Computed values

Q: What does r2SCAN shifted to the HSE06 gap give for CdHF₃ (space group P2₁/c)?
A: The n_∞ is 1.52, the ε_inf is 2.31, the refractive index n (λ = 589 nm) is 1.53, the optical birefringence (λ → ∞) is 0.069, the birefringence at a wavelength of 589 nm is 0.071 and the Abbe coefficient is 78.

Task: estimate the r2SCAN shifted to the HSE06 gap + spin-orbit coupling result for RbKNa₂I₄ (space group P2/m).
Answer: n_∞ 1.78, ε_inf 3.17, refractive index n (λ = 589 nm) 1.82, optical birefringence (λ → ∞) 0.006, birefringence at a wavelength of 589 nm 0.006 and Abbe coefficient 25

Q: What does r2SCAN shifted to the HSE06 gap + spin-orbit coupling give for Na₂TlLaBr₆ (space group R3)?
A: The n_∞ is 1.81, the ε_inf is 3.26, the refractive index n (λ = 589 nm) is 1.85, the optical birefringence (λ → ∞) is 0.019, the birefringence at a wavelength of 589 nm is 0.021 and the Abbe coefficient is 28.

Task: estimate the r2SCAN+rVV10 shifted to the HSE06 gap result for C34H44 (space group P-1).
Answer: n_∞ 1.85, ε_inf 3.42, refractive index n (λ = 589 nm) 2.30, optical birefringence (λ → ∞) 0.501, birefringence at a wavelength of 589 nm 1.300 and photon energy at which the direct absorption coefficient reaches 1 μm⁻¹ 2.08 eV

Task: estimate the r2SCAN shifted to the HSE06 gap result for K₃ReH₈ (space group I4̄2m).
Answer: n_∞ 1.78, ε_inf 3.17, refractive index n (λ = 589 nm) 1.82, optical birefringence (λ → ∞) 0.032, birefringence at a wavelength of 589 nm 0.042 and Abbe coefficient 29

Task: estimate the r2SCAN+rVV10 shifted to the HSE06 gap result for K₂CdZrSe₄ (space group P2/m).
Answer: n_∞ 2.62, ε_inf 6.87, refractive index n (λ = 589 nm) 3.11, optical birefringence (λ → ∞) 0.353, birefringence at a wavelength of 589 nm 0.764 and photon energy at which the direct absorption coefficient reaches 1 μm⁻¹ 1.39 eV

Task: estimate the r2SCAN shifted to the HSE06 gap result for Ba₃Cu₂F₁₂ (space group Pnnm).
Answer: n_∞ 1.68, ε_inf 2.82, refractive index n (λ = 589 nm) 1.73, optical birefringence (λ → ∞) 0.027, birefringence at a wavelength of 589 nm 0.040 and Abbe coefficient 16

Q: What does r2SCAN+rVV10 shifted to the HSE06 gap give for C₁₈H₁₄N₂ (space group Pc)?
A: The n_∞ is 1.85, the ε_inf is 3.42, the refractive index n (λ = 589 nm) is 1.92, the optical birefringence (λ → ∞) is 0.215, the birefringence at a wavelength of 589 nm is 0.253 and the Abbe coefficient is 15.

Q: What does r2SCAN shifted to the HSE06 gap give for AgBS₂ (space group R3c)?
A: The n_∞ is 2.26, the ε_inf is 5.12, the refractive index n (λ = 589 nm) is 2.40, the optical birefringence (λ → ∞) is 0.353, the birefringence at a wavelength of 589 nm is 0.428 and the Abbe coefficient is 11.

Q: What does r2SCAN shifted to the HSE06 gap give for TlCrGeS₃ (space group P2₁/m)?
A: The n_∞ is 3.10, the ε_inf is 9.61, the refractive index n (λ = 589 nm) is 3.68, the optical birefringence (λ → ∞) is 0.356, the birefringence at a wavelength of 589 nm is 0.469 and the photon energy at which the direct absorption coefficient reaches 1 μm⁻¹ is 1.14 eV.

Q: What does r2SCAN shifted to the HSE06 gap give for barium manganese arsenide (space group I4/mmm)?
A: The n_∞ is 3.27, the ε_inf is 10.7, the refractive index n (λ = 589 nm) is 3.80, the optical birefringence (λ → ∞) is 0.047, the birefringence at a wavelength of 589 nm is 0.502 and the photon energy at which the direct absorption coefficient reaches 1 μm⁻¹ is 1.33 eV.

Q: What does r2SCAN shifted to the HSE06 gap give for CaMn₂P₂ (space group P3̄m1)?
A: The n_∞ is 3.18, the ε_inf is 10.1, the refractive index n (λ = 589 nm) is 4.10, the optical birefringence (λ → ∞) is 0.028, the birefringence at a wavelength of 589 nm is 0.693 and the photon energy at which the direct absorption coefficient reaches 1 μm⁻¹ is 1.75 eV.

Task: estimate the r2SCAN shifted to the HSE06 gap result for potassium hexafluorophosphate (space group Fm3̄m).
Answer: n_∞ 1.27, ε_inf 1.61, refractive index n (λ = 589 nm) 1.27, Abbe coefficient 140, photon energy at which the direct absorption coefficient reaches 1 μm⁻¹ 10.60 eV and computed absorption onset relative to the band gap 1.08 eV

Task: estimate the r2SCAN shifted to the HSE06 gap result for lanthanum calcium borate (space group C2).
Answer: n_∞ 1.65, ε_inf 2.72, refractive index n (λ = 589 nm) 1.66, optical birefringence (λ → ∞) 0.046, birefringence at a wavelength of 589 nm 0.048 and Abbe coefficient 86

Task: estimate the r2SCAN+rVV10 shifted to the HSE06 gap result for C₆H₁₄N₂ (space group P2₁/c).
Answer: n_∞ 1.62, ε_inf 2.62, refractive index n (λ = 589 nm) 1.63, optical birefringence (λ → ∞) 0.039, birefringence at a wavelength of 589 nm 0.048 and Abbe coefficient 52

Q: What does r2SCAN+rVV10 shifted to the HSE06 gap give for C₇H₄Cu₂N₆ (space group P2₁2₁2₁)?
A: The n_∞ is 1.97, the ε_inf is 3.88, the refractive index n (λ = 589 nm) is 2.06, the optical birefringence (λ → ∞) is 0.158, the birefringence at a wavelength of 589 nm is 0.188 and the Abbe coefficient is 12.

Task: estimate the r2SCAN+rVV10 shifted to the HSE06 gap result for MoTe3 (space group P21/c).
Answer: n_∞ 4.63, ε_inf 21.4, refractive index n (λ = 589 nm) 4.24, optical birefringence (λ → ∞) 1.674, birefringence at a wavelength of 589 nm 1.129 and photon energy at which the direct absorption coefficient reaches 1 μm⁻¹ 0.51 eV

Task: estimate the r2SCAN+rVV10 shifted to the HSE06 gap result for C₁₄H₁₆N₁₀O₈S₂ (space group P1̄).
Answer: n_∞ 1.77, ε_inf 3.12, refractive index n (λ = 589 nm) 1.82, optical birefringence (λ → ∞) 0.393, birefringence at a wavelength of 589 nm 0.471 and Abbe coefficient 15

Measurements on SrTe (Fm-3m) find a refractive index of 2.408 (at 589 nm).
Task: estimate the r2SCAN+rVV10 shifted to the HSE06 gap result for rock-salt strontium telluride.
Answer: n_∞ 2.32, ε_inf 5.38, refractive index n (λ = 589 nm) 2.48, photon energy at which the direct absorption coefficient reaches 1 μm⁻¹ 3.26 eV, computed absorption onset relative to the band gap 0.82 eV and photon energy at which the direct absorption coefficient reaches 10 μm⁻¹ 3.37 eV

Task: estimate the r2SCAN+U shifted to the HSE06 gap result for PaWO₄ (space group I4̄m2).
Answer: n_∞ 2.27, ε_inf 5.15, refractive index n (λ = 589 nm) 2.61, optical birefringence (λ → ∞) 0.188, birefringence at a wavelength of 589 nm 0.368 and photon energy at which the direct absorption coefficient reaches 1 μm⁻¹ 1.92 eV

Task: estimate the r2SCAN shifted to the HSE06 gap result for Ba₄SrHf₅O₁₅ (space group R3̄m).
Answer: n_∞ 2.00, ε_inf 4.01, refractive index n (λ = 589 nm) 2.04, optical birefringence (λ → ∞) 0.001, birefringence at a wavelength of 589 nm 0.001 and Abbe coefficient 42

Q: What does r2SCAN+rVV10 shifted to the HSE06 gap give for C₁₀H₈F₃NO₃S (space group P2₁)?
A: The n_∞ is 1.69, the ε_inf is 2.86, the refractive index n (λ = 589 nm) is 1.72, the optical birefringence (λ → ∞) is 0.123, the birefringence at a wavelength of 589 nm is 0.135 and the Abbe coefficient is 33.

Experiment gives Cs2SiF6 (Fm-3m) a refractive index of 1.391 (cubic, at 589 nm).
Q: What does r2SCAN shifted to the HSE06 gap give for cesium hexafluorosilicate (space group Fm3̄m)?
A: The n_∞ is 1.42, the ε_inf is 2.02, the refractive index n (λ = 589 nm) is 1.43, the Abbe coefficient is 110, the photon energy at which the direct absorption coefficient reaches 1 μm⁻¹ is 9.90 eV and the computed absorption onset relative to the band gap is 0.57 eV.

Q: What does r2SCAN+rVV10 shifted to the HSE06 gap give for C₁₉H₁₃IN₂O₂ (space group P2₁)?
A: The n_∞ is 1.89, the ε_inf is 3.56, the refractive index n (λ = 589 nm) is 1.97, the optical birefringence (λ → ∞) is 0.315, the birefringence at a wavelength of 589 nm is 0.393 and the Abbe coefficient is 13.